{"compound": "ThSiH2", "space_group": "P3m1", "method": "DFT-r2SCAN", "net moment [μB/formula unit]": 0.00}
{"compound": "NiCoAl", "space_group": "P3m1", "method": "DFT-PBE", "remark": "another spin order may be lower", "net moment [μB/formula unit]": 1.37}
{"compound": "B2 CoFe", "space_group": "Pm-3m", "method": "DFT-r2SCAN", "net moment [μB/formula unit]": 4.81}
{"compound": "Pd2CeSi2", "space_group": "I4/mmm", "method": "LDA (VWN)", "net moment [μB/formula unit]": 0.07}